Computed values

compound & space group & method & remark & result \\
\hline
trigonal TlU(PO4)2 & #164 & r2SCAN+U & - & opposite-spin valence band edge below the VBM 0.17 eV; opposite-spin conduction band edge above the CBM 0.24 eV \\
Ti2Zr2Se7Te & Pm & rev-vdW-DF2 & - & formation energy -1.2 eV atom⁻¹ \\
cubic Ta2TiIr & #225 & HSE & - & lowest q = 0 optical phonon frequency ν_opt (minus sign if imaginary) 152.1 1/cm \\
ScHfIn & P4/nmm & PET-MAD-S 1.6 (machine-learned potential) & - & Voigt–Reuss–Hill shear modulus 30.87 GPa; Young's modulus (Voigt–Reuss–Hill average) 80.55 GPa; elastic stiffness c11 98.49 GPa; elastic stiffness c12 64.21 GPa; elastic stiffness c13 37.98 GPa; elastic stiffness c33 141.7 GPa \\
NbPd3(101) (I4/mmm) on a Ti5Si3(10-11) (P6_3/mcm) substrate & - & r2SCAN+rVV10 & - & work per unit area to separate the interface into two free surfaces 4.29 J/m2; d_min (film–substrate) 2.37 angstrom; work function of the film minus that of the substrate 1.01 eV \\
rhombohedral ordered Cd0.6Zn0.4Se0.4Te0.6 & #160 & Stillinger-Weber (force field) & without LO-TO splitting & highest Γ-point phonon frequency 293 1/cm \\
Y3ONTe2 & Pnma & r²SCAN & - & mean Y on-site force constant 168 N/m; mean O on-site force constant 171 N/m; mean N on-site force constant 191 N/m; mean Te on-site force constant 80 N/m \\
orthorhombic ErPdSi & #59 & r²SCAN & - & C_abs/V of a small sphere in water (400–700 nm) 15 μm²/μm³; C_abs/V of a small sphere in water (700–1350 nm) 6.8 μm²/μm³ \\